Computed values

Tl2O3 (space group #167)
functional: PBE
conventional cell volume (hexagonal axes, Z = 6): 451.9 Å³
volume per atom: 15.06 Å³

Sn2GeSi4 (space group R3m)
functional: GFN1-xTB (tight binding)
conventional cell volume (hexagonal axes): 1036 Å³
number of atoms in the cell: 42

Fr2Cl13 (space group #2)
functional: r²SCAN+rVV10
conventional cell volume (Z = 1): 482.4 Å³

CuRhScSi2 (space group #22)
functional: HSE06
conventional cell volume: 298.8 Å³
number of atoms in the cell: 20

TaNbCSe2 (space group P3m1)
functional: BEEF-vdW
conventional cell volume: 91.60 Å³
number of formula units Z: 1

Ga2Ba3C12 (space group #187)
functional: r²SCAN+rVV10
conventional cell volume (17 atoms): 250.4 Å³
volume per atom: 14.73 Å³

Fe2MnRu6Nb3 (space group #71)
functional: HSE06
conventional cell volume (24 atoms): 350.5 Å³
volume per atom: 14.60 Å³

Mo2S2SeTe (space group Cm)
functional: MACE-MPA-0+D3(BJ) (machine-learned potential)
conventional cell volume (24 atoms): 487.4 Å³

TaHf3S2Te5Se (space group #6)
functional: r²SCAN+D3(BJ)
conventional cell volume (12 atoms): 327.9 Å³

Bi2FeF8 (space group #12)
functional: r²SCAN
conventional cell volume (Z = 2): 319.8 Å³

AgAuCl6 (space group #148)
functional: PBEsol
conventional cell volume (hexagonal axes): 570.4 Å³
number of atoms in the cell: 24

LiCsTeBr6 (space group #149)
functional: HSE06
conventional cell volume (Z = 1): 359.1 Å³

Ir2NiSr3O9 (space group #164)
functional: r²SCAN+U
conventional cell volume: 184.2 Å³
number of atoms in the cell: 15

ZrSnGe2 (space group C2/m)
functional: r²SCAN
conventional cell volume: 3338 Å³
number of atoms in the cell: 160

In3AsS6 (space group P-1)
functional: r²SCAN+rVV10
conventional cell volume (Z = 2): 441.2 Å³
volume per atom: 22.06 Å³

Al2V5C3 (space group #166)
functional: r²SCAN
conventional cell volume (hexagonal axes, Z = 3): 337.5 Å³